Simulation summary

| compound | symmetry | theory | remark | result |
|---|---|---|---|---|
| TaNbMo₂Al₁₂ | Pmmm, #47 | DFT-PBEsol | - | cell volume 243.8 Å³; number of formula units Z 1; volume per atom 15.24 Å³ |
| Sr₃Ir | R-3, #148 | r2SCAN+rVV10 | - | cell volume (hexagonal axes, Z = 6) 1014 Å³ |
| SbSeI | Pnma, #62 | optB86b-vdW | - | volume of the conventional unit cell (Z = 4) 403.4 Å³ |
| Pt₃AgO | Pmmm, #47 | DFT-r2SCAN | - | unit cell volume (10 atoms) 146.7 Å³; volume per atom 14.67 Å³ |
| ScAgGa | Cmcm | optPBE-vdW | - | cell volume V 226.2 Å³; number of formula units Z 4 |
| NdCu2Ga2 | I4/mmm | DFT-r2SCAN | - | unit cell volume 176.6 Å³; number of formula units Z 2; volume per atom 17.66 Å³ |
| CoPtNi4 | P2/m | PET-OMat-S (machine-learned potential) | - | cell volume V 70.14 Å³; number of atoms in the cell 6 |
| Mg₂HfZn₆ | P6/mmm, #191 | vdW-DF | - | unit cell volume (9 atoms) 154.3 Å³ |
| Ta₄N₃ | I4/mmm, #139 | PET-OMat-S (machine-learned potential) | - | cell volume 167.8 Å³; number of atoms in the cell 14 |
| Mn₂N | P4₂/mnm, #136 | DFT-r2SCAN | - | conventional cell volume 63.66 Å³; number of formula units Z 2; volume per atom 10.61 Å³ |
| ordered CuS₀.₅Se₀.₅ | P3m1, #156 | MACE-MPA-0 (machine-learned potential) | - | conventional cell volume (12 atoms) 225.5 Å³; volume per atom 18.79 Å³ |
| RbKIn₂Sb₂H₂ | Pm, #6 | PET-OMat-S (machine-learned potential) | - | conventional cell volume 247.4 Å³; number of formula units Z 1 |
| Si₂CGe | Pmn2₁, #31 | GFN1-xTB (tight binding) | - | volume of the conventional unit cell 129.2 Å³; number of atoms in the cell 8 |
| VFe2Hf | Fm-3m | TPSS | - | volume of the unit cell 214.1 Å³; number of formula units Z 4 |
| W₃As₄ | I4/mmm, #139 | SevenNet-0 (machine-learned potential) | doubtful: it relaxed to a cell whose proportions differ from the given one's by over 8% | unit cell volume 228.4 Å³; number of atoms in the cell 14 |
| MgCuZnCdSe₄ | I-4, #82 | DFT-PBEsol | - | volume of the conventional unit cell (Z = 2) 383.0 Å³ |
| Ga₄Sb₃P | P-43m, #215 | DFT (LDA) | - | cell volume V 204.7 Å³; number of formula units Z 1 |
| Lu₂C₃N₆ | R-3c, #167 | PET-OMAD-S (machine-learned potential) | - | unit-cell volume (hexagonal axes, Z = 6) 980.7 Å³; volume per atom 14.86 Å³ |
| Ca2RhIr3Sb4 | P-4m2 | DFT-r2SCAN | - | cell volume V 213.9 Å³; number of formula units Z 1; volume per atom 21.39 Å³ |
| B₂NP | P3m1, #156 | DFT-PBE | - | volume of the conventional unit cell 35.44 Å³; number of atoms in the cell 4 |
| Na₂Pb₂O₃ | I2₁3, #199 | DFT-r2SCAN | - | unit-cell volume (Z = 4) 484.7 Å³ |
| Pt₃Bi₄Te₂ | P31m, #157 | DFT-r2SCAN | - | cell volume 243.2 Å³; number of formula units Z 1; volume per atom 27.02 Å³ |
| CdAl₄Sb₄Se | R3m, #160 | DFT-r2SCAN | - | unit-cell volume (hexagonal axes) 879.4 Å³; number of atoms in the cell 30 |
| TiI₂F₂ | R3, #146 | r2SCAN+D4 | - | unit cell volume (hexagonal axes, 45 atoms) 1248 Å³ |